{"compound": "MgZnSi", "space_group": "P-6m2", "method": "DFT (PBE)", "conventional cell volume (Z = 3) [Å³]": 160.5, "volume per atom [Å³]": 17.83}